{"formula": "Na3TiSb2", "sg": "Ibam", "xc": "DFT (r2SCAN)", "conventional cell volume (Z = 4) [Å³]": 692.6}